Calculated properties

r2SCAN gives monoclinic SnO₂ in C2/m, No. 12 a unit cell volume of 252.1 Å³ and a number of formula units Z of 6.
r²SCAN+rVV10 gives monoclinic FeCo₃Pt₄Ni₆ in Pm, No. 6 a unit cell volume of 172.2 Å³ and a number of atoms in the cell of 14.